Calculated properties

Crystal & Space group & Functional & Result \\
\hline
copper(I) tetrabromoaluminate (CuAlBr4) & No. 12 & MACE-MPA-0+D3(BJ) (machine-learned potential) & unit cell volume (12 atoms) 295.8 Å³ \\
Ti3SiO8 & P2/m & PET-MAD-S 1.6+D3(BJ) (machine-learned potential) & volume of the unit cell 115.8 Å³; number of formula units Z 1; volume per atom 9.653 Å³ \\
Co4AsP3Te4 & Cm & PET-MAD-S 1.6 (machine-learned potential) & unit cell volume (Z = 2) 418.1 Å³; volume per atom 17.42 Å³ \\
SnGeSiO6 & No. 149 & DFT-PBEsol & unit cell volume 87.43 Å³; number of atoms in the cell 9 \\
Cd2Zn2Se3Te & No. 160 & DFT-PBEsol & conventional cell volume (hexagonal axes) 638.6 Å³; number of atoms in the cell 24 \\
Cs3Mo2Cl9 & No. 160 & r2SCAN+U & unit cell volume (hexagonal axes) 1301 Å³; number of formula units Z 3 \\
ZnZrCSe & No. 156 & DFT-PBE & unit cell volume 80.11 Å³; number of atoms in the cell 4 \\
Cs2Ag3TeBr3 & No. 4 & DFT-r2SCAN & conventional cell volume (18 atoms) 596.7 Å³ \\